Zn4Y2Mg (space group C2/m) | r²SCAN | unit cell volume (14 atoms) 278.8 Å³
SnBeAg2Te4 (space group I-4) | r²SCAN | unit cell volume (Z = 2) 485.1 Å³
Bi2SnHf6 (space group P-62m) | HISS | cell volume V (Z = 1) 203.7 Å³
KNbO3 (space group P4mm) | PBEsol | unit-cell volume 63.90 Å³ | number of formula units Z 1
Sn5AuP4 (space group I4/mmm) | PET-OMat-S (machine-learned potential) | volume of the unit cell 447.1 Å³ | number of formula units Z 2
Hg2ZnMgSeTe3 (space group Pmm2) | GAM | cell volume V 275.2 Å³ | number of formula units Z 1
ScNiAl2 (space group Cmcm) | PET-OMat-S (machine-learned potential) | volume of the unit cell (Z = 4) 256.0 Å³
LuY3O6 (space group Cm) | MACE-MPA-0 (machine-learned potential) | conventional cell volume 271.5 Å³ | number of formula units Z 2
Cs3Pr2SmTe6 (space group C2/m) | r2SCAN+rVV10 | volume of the conventional unit cell 988.3 Å³ | number of formula units Z 2
HgKCl3 (space group Pm-3m) | PBE | unit cell volume 152.2 Å³ | number of formula units Z 1
dicalcium nitride (space group R-3m) | PBEsol | cell volume V (hexagonal axes) 209.2 Å³ | number of formula units Z 3 | volume per atom 23.24 Å³
B2 PtSc (space group Pm-3m) | r²SCAN | unit-cell volume (2 atoms) 35.44 Å³
LaZn4 (space group I4/mmm) | r²SCAN | cell volume (10 atoms) 189.3 Å³
hcp silver | PET-OMAD-S (machine-learned potential) | unit cell volume 33.28 Å³ | number of atoms in the cell 2
mercury(II) molybdate (space group C2/c) | MACE-MPA-0 (machine-learned potential) | conventional cell volume 359.6 Å³ | number of formula units Z 4
GaIn3Te4 (space group I422) | PET-MAD-S 1.6 (machine-learned potential) | unit cell volume (16 atoms) 514.3 Å³ | volume per atom 32.14 Å³
YICl (space group C2/m) | r2SCAN+rVV10 | cell volume (12 atoms) 376.2 Å³
rock-salt rubidium chloride (space group Fm-3m) | PBEsol | conventional cell volume 280.6 Å³ | number of atoms in the cell 8
epsilon-SnAg3 (space group Pmmn) | PBE | volume of the unit cell 155.4 Å³ | number of atoms in the cell 8
W6TaNb2 (space group C2/m) | r²SCAN | cell volume V 296.4 Å³ | number of atoms in the cell 18
LaB6 (space group Pm-3m) | PBEsol | volume of the conventional unit cell 70.54 Å³ | number of atoms in the cell 7
PbTiZrO2 (space group Cmcm) | r²SCAN (remark: doubtful) | conventional cell volume 317.7 Å³ | number of formula units Z 4
AgCuTe4O10 (space group P-1) | r2SCAN+D3(BJ) | volume of the conventional unit cell 232.5 Å³ | number of atoms in the cell 16
Ag4Ca2Ba2AsP3 (space group Cm) | PBEsol | cell volume 547.1 Å³ | number of atoms in the cell 24